| Crystal | Space group | System | Method | Conduction-band effective mass [m_0] |
|---|---|---|---|---|
| CuZrNS | R-3m | - | DFT-r2SCAN | 0.82 |
| RbTlHgS2 | P2/c | - | DFT-r2SCAN | 0.45 |
| YS2Br2 | P-1 | - | r²SCAN+rVV10 | 8.10 |
| CaGeVO5 | C2/c | - | r²SCAN+U | 1.90 |
| lanthanum tantalate (LaTaO4) | Cmc2_1 | sheared by +1.5% between the [001] and [100] axes | DFT-r2SCAN | 1.52 |
| BaAg2HfS4 | I222 | - | r²SCAN+rVV10 | 0.78 |
| KPtIO6 | P312 | - | DFT-r2SCAN | 2.70 |
| K2YbCl4 | I4/mmm | - | AM05 | 0.45 |